We ran r2SCAN+rVV10 on YbOCl (space group R-3m) and found that its CV at 50 K is 13.8 J/(mol K), its CV at 100 K is 34.8 J/(mol K), its CV at 200 K is 55.8 J/(mol K), its CV at 298 K is 64.5 J/(mol K), its CV at 600 K is 72.0 J/(mol K) and its CV at 1000 K is 73.8 J/(mol K).